r2SCAN meta-GGA predicts that Sr2NiCuAl4 (Amm2) has a states at the Fermi level of 0.46 per eV per atom.

r2SCAN meta-GGA gives CePdCd (P-62m) a states at the Fermi level of 0.88 per eV per atom.

r²SCAN+rVV10 gives LiZr3Se6 (P-3m1) a states at the Fermi level of 0.29 per eV per atom.

r2SCAN meta-GGA gives ScRuIn (Cmcm) a states at the Fermi level of 0.20 per eV per atom.

r²SCAN+rVV10 predicts that CoNbTe2 (Cmce) has a states at the Fermi level of 0.54 per eV per atom.

r2SCAN meta-GGA predicts that La3Ag2In (P4/mmm) has a states at the Fermi level of 0.90 per eV per atom.

r2SCAN meta-GGA gives Ti6PdPt (Pm-3) a states at the Fermi level of 0.79 per eV per atom.

r2SCAN meta-GGA gives Rh2PdPt3 (P4/mmm) a states at the Fermi level of 1.40 per eV per atom.

r2SCAN meta-GGA predicts that Zr3Au2Al7 (R-3m) has a states at the Fermi level of 0.31 per eV per atom.

r2SCAN meta-GGA gives PtSbAs (P21/c) a states at the Fermi level of 0.14 per eV per atom.

r2SCAN meta-GGA gives LiSrPu2N4 (Cmcm) a states at the Fermi level of 0.20 per eV per atom.

r2SCAN meta-GGA gives FeCrGeSe4 (P4122) a states at the Fermi level of 0.17 per eV per atom.

r2SCAN meta-GGA gives Zr3Ni2Si4 (C2/m) a states at the Fermi level of 0.36 per eV per atom.

r2SCAN meta-GGA gives Zr6CoPd2 (P-62m) a states at the Fermi level of 0.79 per eV per atom.

r2SCAN meta-GGA gives DyNiGe2 (Cmcm) a states at the Fermi level of 0.38 per eV per atom.

r²SCAN+rVV10 gives RhIrBi6 (C2/m) a states at the Fermi level of 0.047 per eV per atom.

r2SCAN meta-GGA predicts that NaLuPd6O8 (Pm-3) has a states at the Fermi level of 0.14 per eV per atom.

r2SCAN meta-GGA predicts that Ba2Ga5Al3 (P-4m2) has a states at the Fermi level of 0.23 per eV per atom.

r²SCAN+U predicts that Ca8Fe5W3O24 (P-1) has a states at the Fermi level of 0.11 per eV per atom.

r2SCAN meta-GGA predicts that Nb2RhPt9 (P4/mmm) has a states at the Fermi level of 0.62 per eV per atom.

r2SCAN meta-GGA predicts that EuOsIrSi2 (I-4m2) has a states at the Fermi level of 0.62 per eV per atom.

r2SCAN meta-GGA predicts that MgIn5Ga2 (I4/mmm) has a states at the Fermi level of 0.46 per eV per atom.

r2SCAN meta-GGA predicts that SnBiP2 (R-3m) has a states at the Fermi level of 0.41 per eV per atom.

r2SCAN meta-GGA gives LuFe6Ge6 (P6/mmm) a states at the Fermi level of 0.39 per eV per atom.